Computed values

calcite-type strontium carbonate; SevenNet-l3i5+D3(BJ) (machine-learned potential); unit cell volume (hexagonal axes, Z = 6): 435.8 Å³
Cs2NpO2(SO4)2 [P21/c]; r2SCAN+U; unit cell volume (60 atoms): 1092 Å³
Yb<sub>2</sub>La<sub>2</sub>Te<sub>5</sub> [#26]; r2SCAN+rVV10; unit cell volume: 2349 Å³; number of atoms in the cell: 72; volume per atom: 32.63 Å³
Tl<sub>2</sub>Pd<sub>3</sub>TeS [#160]; r2SCAN meta-GGA; unit cell volume (hexagonal axes): 454.9 Å³; number of atoms in the cell: 21
Cd<sub>3</sub>Mg<sub>2</sub>Te<sub>5</sub> [#119]; HSE06 hybrid DFT; unit cell volume: 693.8 Å³; number of formula units Z: 2
Ir<sub>2</sub>Zr [#65]; r2SCAN+rVV10; unit cell volume: 192.6 Å³; number of atoms in the cell: 12
GaAlSb<sub>2</sub> [#115]; DFT-LDA; unit cell volume (4 atoms): 112.3 Å³
AlCs<sub>6</sub>Sb<sub>3</sub> [#11]; DFT (PBEsol); unit cell volume (Z = 2): 858.2 Å³